Q: What does r²SCAN give for ordered Mg1.5Zn0.5Pt in Cmmm?
A: The ħω_p is 6.83 eV, the rms electron group velocity at EF is 9.78 ×10⁵ m/s, the electrical resistivity times electron MFP is 10.7 ×10⁻¹⁶ Ω m², the minimum unscreened plasma frequency is 6.58 eV, the max. plasma freq. is 7.00 eV and the ρλ product along the best axis is 10.2 ×10⁻¹⁶ Ω m².

Q: What does r²SCAN give for Ca2Fe9O13 in C2/m?
A: The net spin moment is 0.00 μB per atom.

Task: estimate the r²SCAN result for Rb3BaBi(P2O7)2 in P21.
Answer: pressure coefficient of the band gap dE_g/dP 70.6 meV/GPa, calculated volume deformation potential of the band gap aV -2.49 eV, calculated dE_g^dir/d ln V -2.86 eV and bulk modulus B 35.2 GPa

Task: estimate the r²SCAN result for LuLaCdSiO6 in R3 (remark: without LO-TO splitting).
Answer: highest optical phonon frequency at Γ 729 cm-1

Q: What does LDA+SOC give for Si2SeS2 in Cc?
A: The me* is 1.24 mₑ.

Task: estimate the PBEsol result for BiKO2 in C2/c (+2% biaxial strain in the (010) plane).
Answer: calculated energy band gap 1.68 eV

Task: estimate the r²SCAN+rVV10 shifted to the HSE06 gap result for SnAg2Rb2Te4 in Fmm2.
Answer: long-wavelength refractive index 2.78, ε_inf 7.75, n at 589 nm 3.76, Δn (long-wavelength limit) 0.409, optical birefringence at 589 nm 1.460 and direct-transition absorption onset at α = 1 × 10⁴ cm⁻¹ 1.67 eV

Q: What does r²SCAN give for Li3Ce2USe6 in C2/m?
A: The net spin moment is 0.42 μB per atom.

Task: estimate the LDA result for TlIrBe4 in F-43m.
Answer: electronic DOS in a window of about ±0.2 eV centered on the Fermi energy 0.178 states/eV per atom

Task: estimate the PBEsol result for Cd2Mg2CsAs3 in Pmmm.
Answer: me* 0.09 mₑ

Task: estimate the r²SCAN result for Nb3Se4 in P6_3/m (at 600 K).
Answer: cubic anharmonic force as a percentage of the harmonic force at classical thermal displacements 22, 4ph percentage of the scattering rate of heat-carrying modes 4 and percentage of lattice thermal conductivity from wave-like tunnelling 6

Q: What does r²SCAN + spin-orbit coupling give for SnZnSr2Se5 in Cmc2_1?
A: The spin-orbit-induced spin splitting in the valence band is 0.00 meV, the k-linear spin-splitting coefficient of the valence band is 0.06 eV Å, the spin splitting of the conduction band is 0.00 meV and the conduction-band spin-splitting constant α is 0.07 eV Å.

Task: estimate the PBEsol result for AlGa2ZnCa in F222.
Answer: electronic DOS in a window of about ±0.4 eV centered on the Fermi energy 0.222 states/eV per atom and Γ-point frequency of the computational cell's topmost phonon branch 293.4 cm-1

Q: What does r²SCAN+U give for FeNaF3 in Cmcm (at 300 K)?
A: The Λ_median of heat-carrying phonons is 3.6 nm, the median group velocity vg of the heat carriers is 2.5 km s⁻¹ and the κ-weighted median phonon relaxation time is 1.4 ps.

Task: estimate the r²SCAN result for In3Co2Y3 in C2/m.
Answer: mean-field ordering temperature 1040 K, Curie–Weiss temperature 978 K and spin wave (SW) bandwidth WSW 923 meV

Task: estimate the PBEsol result for InGaBAlP4 in Pm.
Answer: lowest optical phonon frequency at Γ (imaginary shown as negative) 57.75 cm-1